Task: estimate the DFT (r2SCAN) result for Hf2PdCu3 [P4mm, no. 99].
Answer: Curie–Weiss temperature 51 K

Task: estimate the r2SCAN+rVV10 result for a film of NbSb2(10-1) [C2/m] on ZrO2(111) [Fm-3m].
Answer: d_min (film–substrate) 2.16 Å and interfacial dipole 0.49 eV

Q: What does DFT (r2SCAN) give for Ag3TaS4 [Pmn21]?
A: The √⟨u²⟩ per Cartesian component for Ag at 298 K is 0.221 Å, the √⟨u²⟩ per Cartesian component for Ta at 298 K is 0.123 Å and the √⟨u²⟩ per Cartesian component for S at 298 K is 0.165 Å.

Q: What does DFT (r2SCAN) give for WRh5 [Amm2, no. 38]?
A: The PDOS(EF) of tungsten 5d orbitals per eV per atom of W is 0.41 and the PDOS(EF) of rhodium 4d orbitals per eV per atom of Rh is 0.99.